Crystal	Symmetry	Case	Theory	Lowest ω_opt(Γ) (< 0 if imaginary) [cm-1]
tetragonal CrRh4	I4/m	under uniaxial strain of -0.5% in the [100] direction	SevenNet-0 (machine-learned potential)	107.5